Simulation summary

Calculations on barium selenite (BaSeO₃) [No. 14] with DFT (r2SCAN) yield a mean electron mass of 1.10 m_e.
With DFT (r2SCAN), we obtain for Rh₂CoRb₂S₄ [No. 69] a mean electron mass of 2.30 m_e.
Calculations on VBa₃O₅ [No. 140] with r²SCAN+U yield a mean electron mass of 6.20 m_e.
Calculations on ScAgRa₂O₄ [No. 123] with DFT (r2SCAN) yield a mean electron mass of 1.70 m_e.
With r²SCAN+rVV10, we obtain for C₉H₁₁Cl₃N₆Pt [No. 11] a mean electron mass of 40.00 m_e.
Calculations on MgPb₂Br₆ [No. 12] with r²SCAN+rVV10 yield a mean electron mass of 0.63 m_e.
With DFT (r2SCAN), we obtain for U₂ScNa₃N₆ [No. 12] a mean electron mass of 7.30 m_e.
With r²SCAN+rVV10, we obtain for ZnCd₃Se₃Te [No. 8] a mean electron mass of 0.10 m_e.